First-principles data

Zr3Ru4Sb (space group R-3m) by r2SCAN → dip position in the reflection spectrum 620 nm, reflectivity at the bottom of the spectral dip 49 %
cubic TiMnRuIr (space group No. 216) by r2SCAN → dip position in the reflection spectrum 650 nm, reflectivity at the bottom of the spectral dip 55 %